First-principles data

[r2SCAN+rVV10] InNbS2 in P-6m2: unit-cell volume (4 atoms) = 78.88 Å³